DFT results

titanium lanthanum tellurium oxide glass (Ti/(Ti+La+Te) = 0.23, La/(Ti+La+Te) = 0.06) was studied in r²SCAN+rVV10 (remark: a learned potential made the glass), where its density (d) equals 5.177 g/cm3, its elastic modulus (E) equals 50.647 GPa, its average number of nearest neighbors per cation equals 4.567, its mean bond length equals 2.001 Å and its energy of formation from the elements equals -1.759 eV/atom.

Within r²SCAN+U, AlNiMg14O16 [Pmmm, orthorhombic] is found to have a magnitude of the Al quadrupole coupling constant of 17.5 MHz and a highest NQR transition frequency for Al of 5.07 MHz.

Within MS2, a Pd substitutional in bcc iron [Im-3m, cubic] (Pd doping level: 12.5%) is found to have a near-Fermi-level density of states (DOS, window half-width ≈ 0.4 eV) of 0.662 states/eV per atom, a spin polarisation in the vicinity of the Fermi level of -36.55 %, a total magnetic moment per cell of 19.27 μ_B and a largest local spin magnetic moment μ_spin of 2.793 μ_B.

Within r²SCAN+rVV10, C9H14O3 [P-1, triclinic] is found to have a volume per atom of 8.0 A^3/atom.

GaCu3La2 [Fmmm, orthorhombic] was studied in r²SCAN (remark: elastically unstable), where its stiffness matrix element C11 equals 66.7 GPa, its stiffness matrix element C12 equals 43.4 GPa, its stiffness matrix element C13 equals 55.8 GPa, its stiffness matrix element C22 equals 96.6 GPa, its stiffness matrix element C23 equals 75.9 GPa and its stiffness matrix element C33 equals 101 GPa.

Within r²SCAN+U, Mn2Ca2O5 [Ima2, orthorhombic] is found to have a Ca 3d partial density of states at the Fermi level per eV per Ca atom of 0.018, a Mn 3d partial density of states at the Fermi level per eV per Mn atom of 0.48 and an O 2p partial density of states at the Fermi level per eV per O atom of 0.19.

Within r²SCAN+U, Rh2NiLi2O6 [C2/m, monoclinic] is found to have a ρ × λ (worst axis) of 130 ×10⁻¹⁶ Ω m² and a spin polarization P of the electric current of 100 %.

CrScMgS4 [Imma, orthorhombic] was studied in r²SCAN, where its stiffness matrix element C44 equals 39.3 GPa, its stiffness matrix element C55 equals 41.9 GPa and its stiffness matrix element C66 equals 18.9 GPa.

MoCsSbO6 [Ima2, orthorhombic] was studied in r²SCAN, where its closest Mo–O contact distance equals 1.74 Å, its closest Sb–O contact distance equals 1.95 Å and its closest Cs–O contact distance equals 3.02 Å.

The (111) surface of K2VBr6 [Fm-3m] (5.9 Å film) was studied in r²SCAN+D3(BJ)-ATM (remark: doubtful: the run may have ended in a false, metastable or unconverged electronic or spin state), where its workfunction equals 6.02 eV.

Within r²SCAN, the (11-20) surface of Co6GeSi [R-3m] is found to have a meta-GGA (r2SCAN) adsorption energy for *O of -0.24 eV.

CrSr2O4 [P21/c, monoclinic] was studied in r²SCAN+U, where its mean combined spin moment of each Cr atom and the polarization it induces equals 2 μ_B.

Within r²SCAN, AlPdCoHf [F-43m, cubic] is found to have a mean Bader charge on hafnium atoms of 1.60 e, a mean Bader charge on cobalt atoms of -0.93 e, a mean Bader charge on palladium atoms of -1.91 e and a mean Bader charge on aluminum atoms of 1.23 e.

C7H8N4Te [P21] was studied in mBEEF, where its calculated band gap E_g equals 1.91 eV.

Ru2Si(20-1) surface [C2/m, monoclinic] (top layer RuSi, then Ru) was studied in r²SCAN, where its workfunction equals 5.03 eV.

niobium pentafluoride [C2/m, monoclinic] was studied in r²SCAN+rVV10 shifted to the HSE06 gap, where its n(589 nm) at 28° from the a axis equals 1.61, its b-axis refractive index at 589 nm equals 1.61 and its n(589 nm) at 37° from c equals 1.69.

TaO(AsO4) [Pnma] was studied in r²SCAN, where its volume per atom equals 15.8 A^3/atom.

A neutral vacant W site in WTaSe4 [Pmma, orthorhombic] (supercell size: 24 atoms) was studied in r²SCAN+rVV10 (remark: doubtful: the cells may differ in a second way, such as a distortion that only some of them made, so their differences needn't come from the stated change), where its near-Fermi-level density of states (DOS, window half-width ≈ 0.4 eV) equals 0.360 states/eV per atom.

Within r²SCAN+U and HSE06, GaMnCaSrO5 [C2, monoclinic] (remark: signs depend on the cell's orientation) is found to have a d14 coefficient of -1.4 pC/N, a d16 coefficient of -3.9 pC/N, a d21 coefficient of -4.3 pC/N, a d22 coefficient of 6.0 pC/N, a d23 coefficient of -0.5 pC/N and a d25 coefficient of -3.4 pC/N.

ZrSiAs2 [Pm, monoclinic] was studied in r²SCAN, where its volume per atom equals 18.7 A^3/atom.

AgHBrI [Pm] was studied in r²SCAN (remark: without LO-TO splitting), where its maximum zone-center phonon frequency (no LO-TO splitting) equals 2250 cm⁻¹.

Ga2CuCa3 [Pnma, orthorhombic] was studied in r²SCAN, where its mean Bader charge on calcium atoms equals 1.32 e, its mean Bader charge on copper atoms equals -0.93 e and its mean Bader charge on gallium atoms equals -1.51 e.

GaCo2Tb6 [Immm, orthorhombic] was studied in r²SCAN, where its largest sphere-integrated spin magnetic moment (4f moments omitted) equals 0.89 μ_B.

Within HSE06, a Sc-for-In substitution in rock-salt indium arsenide [Fm-3m, cubic] (substituted fraction x = 1/16) is found to have a near-Fermi-level density of states (DOS, window half-width ≈ 0.4 eV) of 0.451 states/eV per atom.

Within HISS, Cr3Au5 [Cmmm] (at 2 GPa) (remark: not the ground state) is found to have a calculated band gap E_g of 0.00 eV.

Within r²SCAN, MoNb3Ta6 [P21/m, monoclinic] is found to have a Ta 5d partial density of states at the Fermi level per eV per Ta atom of 0.97, a Nb 4d partial density of states at the Fermi level per eV per Nb atom of 1.08 and a Mo 4d partial density of states at the Fermi level per eV per Mo atom of 0.67.

Within r²SCAN+rVV10, Sn2MgSe4 [C2/m, monoclinic] is found to have a closest Se–Se contact distance of 2.41 Å, a closest Sn–Se contact distance of 2.65 Å and a closest Mg–Se contact distance of 2.75 Å.

C2H6Se6 [P21/c, monoclinic] (uniaxially strained by -1.5% along [010]) was studied in HSE06+D3, where its effective mass of electrons equals 1.78 m₀.

MgNaSb [P4/nmm, tetragonal] was studied in r²SCAN+rVV10 shifted to the HSE06 gap, where its refractive index in the long-wavelength limit equals 2.88, its high-frequency dielectric constant equals 8.30, its refractive index at a wavelength of 589 nm equals 3.43, its long-wavelength Δn equals 0.066, its birefringence Δn at 589 nm equals 0.165 and its energy at which direct absorption first reaches 1 per micrometre equals 2.05 eV.

Within r²SCAN, CuRbH2F8 [C2/m, monoclinic] is found to have an electron DOS effective mass of 8.4 m₀, an effective density of states in the conduction band at 300 K of 6.1e+20 per cm³, a CB1–CB2 separation of 0.10 eV, a hole effective mass of 7.4 m₀, a density of states effective mass of holes of 11 m₀ and a hole effective density of states (Nv) at 300 K of 8.8e+20 per cm³.

Within r²SCAN, Sn3Y5P [P63/mcm, hexagonal] is found to have a solar absorptance of an opaque sample of 52 %, a visible light transmission (VLT) through a 10 nm film of 26 %, a width of the hyperbolic region of 0.00 eV and a mean ε2 over 800–2500 nm (interband only, no Drude term) of 25.

rhombohedral cadmium metastannate was studied in r²SCAN, where its energy separation to the next conduction band at the CBM equals 4.56 eV, its minimum splitting between the top two valence bands near the VBM equals 0.00 eV, its hole effective mass in the lightest direction equals 2.05 m₀, its largest principal effective mass of holes equals 6.64 m₀, its energy separation between the VBM and the opposite-spin valence band edge equals 0.00 eV and its vertical energy spacing from the valence band edge to the next band below equals 0.22 eV.